First-principles data

r2SCAN shifted to the HSE06 gap + SOC gives tetragonal Ca2Cs3I2Cl5 (I4/mmm) an ordinary refractive index at 589 nm of 1.74 and a nc(589 nm) of 1.76.
r2SCAN shifted to the HSE06 gap predicts that CePaO4 (R-3m) has an ordinary refractive index at 589 nm of 2.91 and a nc(589 nm) of 3.00.
r2SCAN shifted to the HSE06 gap gives trigonal CsGdSe2O8 (P-3) an ordinary refractive index at 589 nm of 1.63 and a nc(589 nm) of 1.65.
r2SCAN+U shifted to the HSE06 gap predicts that triclinic BaCo2P4O14 (P-1) has a real part of the refractive index at 589 nm with the electric field 46° off the b axis of 1.80, a n (λ = 589 nm, E at 36° to c) of 1.87 and a principal refractive index at 589 nm (31° from a) of 1.91.
r2SCAN shifted to the HSE06 gap predicts that trigonal zinc hexafluorogermanate (P-31c) has an ordinary refractive index at 589 nm of 1.47 and a nc(589 nm) of 1.48.
r2SCAN shifted to the HSE06 gap gives monoclinic Mn2Ag2GeS6 (C2/m) a principal refractive index at 589 nm (14° from a) of 2.44, a n (λ = 589 nm, E at 26° to c) of 3.26 and a real part of the refractive index at 589 nm with the electric field 16° off the b axis of 3.62.
r2SCAN+U shifted to the HSE06 gap gives tetragonal CoCu2Cl4 (I-42m) an ordinary refractive index at 589 nm of 1.99 and a nc(589 nm) of 2.07.
r2SCAN+rVV10 shifted to the HSE06 gap gives monoclinic zinc aluminum selenide (Pm) a refractive index nb at 589 nm of 2.48, a refractive index at 589 nm nearly normal to the ab plane of 2.53 and a principal refractive index at 589 nm (3° from a) of 2.57.
r2SCAN+rVV10 shifted to the HSE06 gap predicts that orthorhombic MgAgFrS2 (Cmme) has a real part of the refractive index for E ∥ a at 589 nm of 2.22, a refractive index nb at 589 nm of 2.17 and a nc(589 nm) of 2.24.
r2SCAN+rVV10 shifted to the HSE06 gap gives trigonal AlGeSe3 (P-31m) an ordinary refractive index at 589 nm of 3.31 and a nc(589 nm) of 2.69.
r2SCAN+rVV10 shifted to the HSE06 gap gives tetragonal ordered Mg0.5Hg0.5Te (I-42d) an ordinary refractive index at 589 nm of 3.20 and a nc(589 nm) of 3.17.
r2SCAN shifted to the HSE06 gap gives hexagonal CaTlP3O9 (P-6c2) an ordinary refractive index at 589 nm of 1.64 and a nc(589 nm) of 1.67.
r2SCAN+U shifted to the HSE06 gap predicts that ilmenite MnCoO3 has an ordinary refractive index at 589 nm of 2.97 and a nc(589 nm) of 2.77.
r2SCAN shifted to the HSE06 gap gives rhombohedral ZnCsP3O9 (R3) an ordinary refractive index at 589 nm of 1.55 and a nc(589 nm) of 1.54.
r2SCAN+rVV10 shifted to the HSE06 gap predicts that trigonal RuLiCs2I6 (P-3m1) has an ordinary refractive index at 589 nm of 2.28 and a nc(589 nm) of 2.33.
r2SCAN shifted to the HSE06 gap gives orthorhombic RuK3O3 (Cmcm) a real part of the refractive index for E ∥ a at 589 nm of 1.99, a refractive index nb at 589 nm of 1.90 and a nc(589 nm) of 1.86.
r2SCAN shifted to the HSE06 gap predicts that hexagonal PtK2O3 (P63/mcm) has an ordinary refractive index at 589 nm of 1.99 and a nc(589 nm) of 2.34.
r2SCAN shifted to the HSE06 gap gives rhombohedral TlAgC2O6 (R-3) an ordinary refractive index at 589 nm of 2.15 and a nc(589 nm) of 1.89.
r2SCAN shifted to the HSE06 gap predicts that RaPt2S4 (P21/m) has a refractive index n for 589 nm light polarised normal to (001) of 2.91, a refractive index nb at 589 nm of 3.15 and a real part of the refractive index for E ∥ a at 589 nm of 3.40.
r2SCAN+rVV10 shifted to the HSE06 gap gives monoclinic C8H12ClN3O3S (P21) a n (λ = 589 nm, E at 11° to c) of 1.76, a refractive index nb at 589 nm of 1.77 and a principal refractive index at 589 nm (14° from a) of 1.79.
r2SCAN shifted to the HSE06 gap predicts that monoclinic VCr2Ag2S6 (C2/m) has a principal refractive index at 589 nm (17° from a) of 2.97, a n (λ = 589 nm, E at 14° to c) of 3.16 and a refractive index nb at 589 nm of 3.17.
r2SCAN+U+rVV10 shifted to the HSE06 gap gives monoclinic CoRbAsCl6 (C2) a nc(589 nm) of 1.92, a real part of the refractive index for E ∥ a at 589 nm of 1.97 and a refractive index nb at 589 nm of 1.97.
r2SCAN shifted to the HSE06 gap gives Am2(CN2)Cl2 (C2/m) a n (λ = 589 nm, E at 22° to c) of 2.50, a refractive index nb at 589 nm of 2.65 and a principal refractive index at 589 nm (13° from a) of 2.78.
r2SCAN shifted to the HSE06 gap gives monoclinic ZrNa2SiO5 (P21/c) a n(589 nm) nearly ⊥ bc of 1.74, a n (λ = 589 nm, E at 3° to c) of 1.75 and a refractive index nb at 589 nm of 1.77. As measured, ZrNa2SiO5 (phase not stated) has a refractive index of 1.741 (at 589 nm, least principal value).